DFT results

With MACE-MPA-0 (machine-learned potential), we obtain for CoAgSn8 [C222] a unit-cell volume of 487.2 Å³ and a number of formula units Z of 2.

Calculations on NiSi2 [Fm-3m] with DFT-HSE06 yield a volume of the unit cell of 155.8 Å³, a number of atoms in the cell of 12 and a volume per atom of 12.98 Å³.

Calculations on antiperovskite AsMg3N with DFT-r2SCAN yield a conventional cell volume (5 atoms) of 74.30 Å³ and a volume per atom of 14.86 Å³.

With r2SCAN+rVV10, we obtain for orthorhombic PdSe2 [Pbca] a unit cell volume of 262.3 Å³ and a number of formula units Z of 4.